Calculated properties

[r2SCAN+rVV10] Pnma PtSi(101) on P43212 Cu2S(100): minimum interfacial distance = 2.26 Å, interface dipole potential = -0.11 eV